Computed values

## Mo2ReSSe5 (space group Cm), at 2 GPa
r²SCAN+D3(BJ) results
first-shell Se bond distance (max.): 2.534 Å
ΔV/V: -3.797 %

## Sn4SeS3 (space group Pm), (010)-plane biaxial strain: -2.4%
HSE06 hybrid DFT results
first-shell Se bond distance (max.): 3.245 Å

## FrAgCu2Se2 (space group C2/m), (010)-plane biaxial strain: -2%
r2SCAN meta-GGA results
first-shell Se bond distance (max.): 2.523 Å

## SnGe4Se5 (space group C2/m), uniaxial strain ε = -1% along [100]
r2SCAN meta-GGA results
first-shell Se bond distance (max.): 2.937 Å
average lateral strain: 0.240 %